Formula, Space group, Method, Kurtz–Perry effective second-harmonic generation coefficient d_KP [pm/V], Maximum SHG coefficient d for parallel pump and harmonic polarizations [pm/V], Miller's delta [pm/V]
MoLaN3, "R3c, #161", r2SCAN, 71.8, 98.2, 0.057